Crystal  Symmetry  Theory  Remark  Result
Ca₂SnSe₄  No. 55  hybrid DFT (HSE06)  -  unit cell volume 367.2 Å³; number of formula units Z 2
PtCoPb₂O₆  No. 148  DFT (r2SCAN)  -  unit cell volume (hexagonal axes) 365.9 Å³; number of formula units Z 3
Ti₃Ni₂Cu  No. 164  EAM (force field)  -  unit cell volume 85.96 Å³; number of formula units Z 1
Cd₃ZnTe₄  No. 215  PBEsol+D3(BJ)  -  unit cell volume 248.9 Å³; number of formula units Z 1; volume per atom 31.11 Å³
ZnCrF₆  No. 148  DFT (PBEsol)  -  unit cell volume (hexagonal axes) 290.7 Å³; number of formula units Z 3
AgNiHfO₄  No. 74  PBE+U  -  unit cell volume (Z = 4) 359.0 Å³; volume per atom 12.82 Å³
PbSn₄Te₅  No. 139  DFT (PBEsol)  -  unit cell volume (20 atoms) 632.1 Å³; volume per atom 31.61 Å³
TaVSi₄  No. 3  DFT (r2SCAN)  -  unit cell volume (Z = 3) 243.5 Å³; volume per atom 13.53 Å³
Ti3CO2  Fddd  DFT (r2SCAN)  -  unit cell volume 953.3 Å³; number of formula units Z 16
hafnium titanate  No. 13  DFT (PBEsol)  -  unit cell volume 150.7 Å³; number of atoms in the cell 12
PtIn₂Se₅  No. 80  r2SCAN+rVV10  -  unit cell volume (Z = 16) 3283 Å³
NaOsAsO₆  No. 149  DFT (r2SCAN)  -  unit cell volume 111.5 Å³; number of atoms in the cell 9
Gd2S3-type yttrium oxide  -  r2SCANh  -  unit cell volume (20 atoms) 254.6 Å³
Ag₁₁Cr₆O₂₄  No. 12  r2SCAN+U  -  unit cell volume 1074 Å³; number of formula units Z 2
IrCo₇Ni₂  No. 12  DFT (PBEsol)  -  unit cell volume 217.3 Å³; number of formula units Z 2; volume per atom 10.86 Å³
Sr2FeMoO6  P4/mmm  DFT (r2SCAN)  doubtful  unit cell volume 123.8 Å³; number of formula units Z 1
Hf₃TiS₅Se₃  No. 156  r2SCAN+D3(BJ)  -  unit cell volume 269.9 Å³; number of formula units Z 1
rutile tin dioxide  -  DFT (PBEsol)  -  unit cell volume 73.52 Å³; number of atoms in the cell 6
KLi2As  Pmmn  rSCAN  -  unit cell volume 186.9 Å³; number of atoms in the cell 8; volume per atom 23.36 Å³
C₁₁H₁₈BNO₅  No. 4  r2SCAN+rVV10  -  unit cell volume (Z = 2) 605.5 Å³
LaY₃Sc₄O₁₂  No. 6  DFT (r2SCAN)  -  unit cell volume (Z = 1) 250.6 Å³; volume per atom 12.53 Å³
Na₂PaPuS₄  No. 10  DFT (r2SCAN)  -  unit cell volume 187.8 Å³; number of formula units Z 1; volume per atom 23.48 Å³
HfMn₂Co₄Si  No. 123  DFT (r2SCAN)  -  unit cell volume 98.16 Å³; number of atoms in the cell 8
CuPt-ordered InGaSb₂  -  DFT-LDA  -  unit cell volume (hexagonal axes) 369.3 Å³; number of atoms in the cell 12